Calculated properties

[G0W0@HSE06 with spin-orbit coupling] HfTi4Se10 (No. 164): E_inv (G0W0, negative for inverted bands) = 0.53 eV, energy margin of the topological classification (G0W0) = 0.53 eV, lasting inversion energy E_inv at the G_0W_0 level = 0.53 eV
[G0W0@HSE06 with spin-orbit coupling] Bi2PoTe2 (No. 166): E_inv (G0W0, negative for inverted bands) = -0.40 eV, energy margin of the topological classification (G0W0) = 0.05 eV, lasting inversion energy E_inv at the G_0W_0 level = -0.05 eV